First-principles data

Formula & Space group & Case & Theory & S (n-type, 10²⁰ cm⁻³, 900 K, τ ∝ 1/DOS) [μV K⁻¹] & Seebeck coefficient at 900 K and a hole concentration of 10²⁰ cm⁻³ (scattering rate proportional to the DOS) [μV K⁻¹] \\
\hline
orthorhombic Sr2Si & Pnma & temperature: 900, bands: hse06, doping: 20 & Boltzmann transport with scattering in proportion to the density of states (r2SCAN's bands fitted to HSE06's, with spin-orbit coupling) & -71 & 240 \\